Simulation summary

| crystal | symmetry | theory | polycrystalline longitudinal elastic wave velocity v_l [km/s] | polycrystalline transverse sound velocity [km/s] | elastic Debye temperature θ_D [K] |
|---|---|---|---|---|---|
| cubic La₃CdO | Pm3̄m, no. 221 | HSE06 hybrid DFT | 4.020 | 2.293 | 254.9 |
| tetragonal Zn₂Pt₆V₃Nb | I4mm, no. 107 | GGA-PBEsol | 5.116 | 2.795 | 383.1 |
| tetragonal ordered Zr₄Al₀.₅In₀.₅ | P4/m, no. 83 | GGA-PBEsol | 4.753 | 2.417 | 290.4 |
| rhombohedral ordered Cs₁.₅K₀.₅Pb₂O₃ | R3, no. 146 | HSE06 hybrid DFT | 2.227 | 1.260 | 139.9 |
| monoclinic ordered AgInSe₀.₅S₁.₅ | Pm, no. 6 | GGA-PBEsol | 3.757 | 1.599 | 184.3 |